Simulation summary

* Li3Ge in Fm-3m: r²SCAN volume of the conventional unit cell (16 atoms) 238.6 Å³
* TaNb in Pmm2: HISS volume of the conventional unit cell 144.0 Å³, number of atoms in the cell 8, volume per atom 18.00 Å³
* Cs2NaInBr3Cl3 in Fmm2: r²SCAN volume of the conventional unit cell (Z = 4) 1290 Å³
* 3R-InCuO2: SevenNet-0+D3(BJ) (machine-learned potential) volume of the conventional unit cell (hexagonal axes) 166.8 Å³, number of formula units Z 3
* K4IBr2Cl in I4/mmm: r²SCAN volume of the conventional unit cell (16 atoms) 522.4 Å³
* Li2Al in Cmcm: r²SCAN volume of the conventional unit cell (12 atoms) 198.4 Å³
* HfPb2GeO8 in Cmmm: PBEsol volume of the conventional unit cell 299.6 Å³, number of formula units Z 2
* MgCo2Ga3 in Cmcm: r²SCAN volume of the conventional unit cell 367.4 Å³, number of atoms in the cell 24
* TlGaF6 in R-3: r²SCAN volume of the conventional unit cell (hexagonal axes, Z = 3) 319.7 Å³
* PdSnTe in P2_13: r²SCAN+rVV10 volume of the conventional unit cell (12 atoms) 279.6 Å³
* KLiZn3O4 in Cm: PBEsol volume of the conventional unit cell 219.6 Å³, number of atoms in the cell 18, volume per atom 12.20 Å³
* Mg2YPt2 in I4/mmm: HSE06 volume of the conventional unit cell (10 atoms) 198.8 Å³, volume per atom 19.88 Å³
* Y2RhIrGa4 in Amm2: r²SCAN volume of the conventional unit cell (16 atoms) 290.7 Å³
* Ga6AlP4As3 in R3m: GFN1-xTB (tight binding) volume of the conventional unit cell (hexagonal axes, Z = 3) 960.2 Å³
* WNbVCrC3 in Pm: r²SCAN volume of the conventional unit cell 147.8 Å³, number of formula units Z 2, volume per atom 10.56 Å³
* RbBa2VO5 in I4/mcm: r²SCAN volume of the conventional unit cell (Z = 4) 646.6 Å³
* SrScAgTe3 in Cmcm: PET-OMAD-S (machine-learned potential) volume of the conventional unit cell 670.5 Å³, number of formula units Z 4, volume per atom 27.94 Å³
* Ra3Te2O9 in P6_3/mmc: r²SCAN volume of the conventional unit cell 456.1 Å³, number of atoms in the cell 28, volume per atom 16.29 Å³
* Sc2SnO5 in Cmc2_1: r²SCAN+rVV10 volume of the conventional unit cell 374.4 Å³, number of atoms in the cell 32
* Ge2Sc2Te5 in P-3m1: PET-OMat-S (machine-learned potential) volume of the conventional unit cell 271.6 Å³, number of formula units Z 1, volume per atom 30.18 Å³
* Ti3NbIr2 in Cmmm: N12 volume of the conventional unit cell 180.7 Å³, number of atoms in the cell 12
* PtTe in P63/mmc: PBEsol volume of the conventional unit cell 85.60 Å³, number of formula units Z 2, volume per atom 21.40 Å³
* LaLuO3 in C2/m: r²SCAN volume of the conventional unit cell (20 atoms) 294.4 Å³
* BaMg3Te4 in Pm-3m: MACE-MPA-0 (machine-learned potential) volume of the conventional unit cell 256.6 Å³, number of atoms in the cell 8, volume per atom 32.07 Å³